Zr7Mo (P4/mmm) by HSE06 -> theoretical band gap 0.0 eV